Calculated properties

| Formula | Space group | Case | Functional | Remark | Result |
|---|---|---|---|---|---|
| AlBAs2 | I-42d | - | r²SCAN | - | calculated density 4.35 g cm⁻³; formation energy with respect to competing phases 152 meV/atom; cohesive energy per atom 4.10 eV atom⁻¹ |
| Hf2IrPt | Cmcm | - | r²SCAN | - | interband part of Im ε(ω) at a photon energy of 3 eV 13; interband part of Im ε(ω) at a photon energy of 5 eV 13 |
| TiMnIrPt | Pmmm | - | r²SCAN | doubtful; without LO-TO splitting | highest Γ-point phonon frequency 263 cm^-1 |
| InAs (100) covered by TiN (100) | - | - | r2SCAN+rVV10 | this method failed a lab check: work of separation | separation work 1.02 J/m² |
| CdSnAsP | I2<sub>1</sub>2<sub>1</sub>2<sub>1</sub> | calculated at 300 K | r2SCAN+rVV10 | - | phonon thermal conductivity 11 W/(m K); κ<sub>L</sub> (isotopically pure) 11 W/(m K); κ<sub>L</sub> at 100 nm grain size 3.6 W/(m K); lattice component of thermal diffusivity 7.3 mm²/s; isochoric heat capacity per unit volume 1.45 MJ/(m³ K); anharmonic phonon line width in % of frequency (heat-capacity-weighted average) 1.0 |
| ZrTi<sub>5</sub>Ir<sub>6</sub> | Immm | - | r²SCAN | - | Zr 4d projected DOS at the Fermi level (states/eV per Zr atom) 0.71; Ti 3d projected DOS at the Fermi level (states/eV per Ti atom) 0.83; Ir 5d projected DOS at the Fermi level (states/eV per Ir atom) 0.26 |
| HfPdAs | P-62m | - | r²SCAN | - | formation energy from the elements -0.84 eV atom⁻¹ |
| TiPdGe | Pnma | - | r²SCAN | - | K<sub>0</sub> 165 GPa |
| BaCuPS<sub>4</sub> | I-4 | - | r2SCAN and r2SCAN+rVV10 | signs depend on the cell's orientation | linear EO (Pockels) coefficient r<sub>51</sub> 11.8 pm/V; linear EO (Pockels) coefficient r<sub>41</sub> 9.09 pm/V; linear EO (Pockels) coefficient r<sub>13</sub> 5.98 pm/V; linear EO (Pockels) coefficient r<sub>63</sub> 2.77 pm/V |
| Pd<sub>3</sub>Au<sub>3</sub>Ga<sub>2</sub> | P-62m | - | r²SCAN | - | principal component of the electric field gradient at the palladium site 7.85 ×10²¹ V/m²; modulus of the palladium nuclear quadrupole coupling e²Qq/h 125 MHz; highest Pd NQR frequency 37.6 MHz; principal component of the electric field gradient at the gallium site 4.46 ×10²¹ V/m²; η<sub>Q</sub>(Ga) 0.00 |
| Pb<sub>2</sub>Ir<sub>2</sub>O<sub>7</sub> pyrochlore(331) slab | - | - | r²SCAN | may be polar | surface energy γ 1.25 J/m² |
| Rb<sub>2</sub>LaScS<sub>4</sub> | P-3m1 | - | PET-MAD-S 1.6 (machine-learned potential) | - | lowest zone-center optical phonon frequency (negative if imaginary) 47.45 cm^-1 |
| Fr<sub>2</sub>CeCuCl<sub>6</sub> | Fm-3m | - | r2SCAN+U | - | V/N 30.2 Å³ per atom |
| Ba<sub>2</sub>SiO<sub>2</sub>S<sub>2</sub>(010) slab | P2<sub>1</sub>/m | 6.1 Å thick layer | r2SCAN+D4 | - | surface ionisation energy 5.42 eV |
| Rb2KInBr4 | P2/m | +1% uniaxial strain along [001] | r²SCAN | - | V/N 39.0 Å³ per atom |
| Ni<sub>2</sub>GeS<sub>4</sub> | Fd-3m | ε<sub>biax</sub> = -3% in the (001) plane | PBEsol+DMFT | - | largest paramagnetic-state d-shell local moment at long times 0.511 μ_B; max. d-shell μ<sub>inst</sub> 1.163 μ_B; quasiparticle mass enhancement 1/Z 1.957 |
| Rb<sub>2</sub>YUTe<sub>4</sub> | P2/m | - | r2SCAN+rVV10 | - | conduction-band effective mass 0.50 m_e |
| Ra<sub>2</sub>AmNbO<sub>6</sub> | Fm-3m | - | r²SCAN | - | onset of opposite-spin states below the top of the valence band 2.52 eV; conduction band edge splitting ΔE<sub>c</sub> between spin channels 0.83 eV |
| Sr3GaO | Pm-3m | - | optB88-vdW | - | DOS within ~0.2 eV of E<sub>F</sub> 1.006 states/eV per atom |
| Cr4AuGaC2 | P-6m2 | - | r²SCAN | - | interband part of Im ε(ω) at a photon energy of 3 eV 13; interband part of Im ε(ω) at a photon energy of 5 eV 12 |
| YCu<sub>6</sub>Au<sub>6</sub> | Immm | - | r²SCAN | - | principal component of the electric field gradient at the yttrium site 1.68 ×10²¹ V/m²; η<sub>Q</sub>(Y) 0.05 |
| V<sub>2</sub>NiPt<sub>9</sub> | P4/mmm | - | r²SCAN | - | d(log moment)/d(log volume) 1.71; hydrostatic bulk modulus 250 GPa |
| Li2HfCl6 | R-3 | sheet, 3 layers | vdW-DF2 | - | calculated direct band gap 4.338 eV |
| NaFePO<sub>4</sub> | Pnma | calculated at 300 K | r2SCAN+U | - | phonon thermal conductivity 3.4 W/(m K); κ<sub>L</sub> (isotopically pure) 3.5 W/(m K); κ<sub>L</sub> at 100 nm grain size 2.9 W/(m K); lattice component of thermal diffusivity 1.4 mm²/s; isochoric heat capacity per unit volume 2.54 MJ/(m³ K); anharmonic phonon line width in % of frequency (heat-capacity-weighted average) 2.6 |
| RuTiAl | I4mm | - | HISS | - | calculated bandgap energy 0.00 eV |
| Rb3K4AgBr8 | C2/m | - | r2SCAN+rVV10 shifted to the HSE06 gap | - | refractive index at 589 nm nearly parallel to a* 1.68; index of refraction along b at a wavelength of 589 nm 1.69; 589 nm refractive index for polarization 6° off the c-axis 1.69 |
| SrGa<sub>4</sub>Ge<sub>3</sub> | P4/mmm | - | GGA-PBEsol | - | calculated bandgap energy 0.00 eV |
| NaRuO(AsO<sub>4</sub>) | C2/c | - | r²SCAN | - | ΔE to next VB (same spin) 0.00 eV |
| Na<sub>5</sub>CrCl<sub>8</sub> | Cmmm | - | r2SCAN with spin–orbit coupling | - | spin magnetization 0.11 T |
| tetragonal SnO | P4/nmm | W<sub>i</sub> migration, q = +3, unpaired electrons: 1 | HSE | r2SCAN's barrier changed by +0.41 eV from the smaller supercell to the larger, so it may not be converged in the cell's size | migration energy barrier E<sub>m</sub> parallel to the (0 0 1) plane 2.22 eV |
| IrPtCo<sub>6</sub>Si<sub>4</sub> | Pm | - | GGA-PBEsol | - | minimum first-shell distance around Ir 2.390 Å; maximum distance from Ir to its first-shell neighbors 2.714 Å |
| Cs<sub>3</sub>BaCa<sub>2</sub>H<sub>9</sub> | P-3m1 | - | r²SCAN | - | hole effective mass in the ab plane 1.4 m_e; c-axis hole effective mass 2.2 m_e |